Ti4Ga2N(001) surface [P4/mmm] / r2SCAN meta-GGA / surface energy: 2.14 J/m2
dirubidium chromate(100) surface [Pnma], terminated by Rb over O / r2SCAN meta-GGA / surface energy: 0.33 J/m2
Zr2Al3 [Fdd2], (010) surface / r2SCAN meta-GGA / surface energy: 2.07 J/m2
Sc2Pt4GaAl(10-10) surface [P-3m1], terminated by a half-occupied layer of GaAl over ScPt2 / r2SCAN meta-GGA / surface energy: 1.71 J/m2